First-principles data

r2SCAN+rVV10 run on Hg2GeI6 [#12] finished: average QTAIM atomic volume of Hg = 27.8 Å^3, average QTAIM atomic volume of Ge = 19.7 Å^3, average QTAIM atomic volume of I = 44.8 Å^3